DFT-r2SCAN predicts that Mn2BiP (manganese bismuth phosphide) (No. 194) has a volume of the unit cell (8 atoms) of 153.4 Å³ and a volume per atom of 19.17 Å³.
r2SCAN+rVV10 gives MgSn2Br6 (C2/m) a volume of the unit cell (18 atoms) of 551.4 Å³.
r2SCAN+rVV10 gives ScInTe3 (scandium indium telluride) (No. 156) a volume of the unit cell of 166.6 Å³ and a number of atoms in the cell of 5.
DFT-r2SCAN predicts that InZr3 intermetallic (No. 139) has a volume of the unit cell of 180.3 Å³ and a number of atoms in the cell of 8.